crystal, space group, functional, cell volume V [Å³], number of formula units Z
CaSnP2Se6, Pc, DFT (r2SCAN), 1042, 4